First-principles data

CuCrF6 (R-3) | harmonic phonons (r²SCAN+U, with PBE+U's Born charges) | ⟨ωph⟩ (r2SCAN+U): 315 cm^-1 | highest r2SCAN+U phonon frequency: 555 cm^-1 | vibrational zero-point energy at the r2SCAN+U level: 58.7 meV per atom | phonon heat capacity at 298 K in the harmonic approximation (r2SCAN+U): 161.6 J/(mol K)
GaCrF6 (R-3) | harmonic phonons (r²SCAN+U, with PBE+U's Born charges) | ⟨ωph⟩ (r2SCAN+U): 326 cm^-1 | highest r2SCAN+U phonon frequency: 692 cm^-1 | vibrational zero-point energy at the r2SCAN+U level: 60.7 meV per atom | phonon heat capacity at 298 K in the harmonic approximation (r2SCAN+U): 159.2 J/(mol K)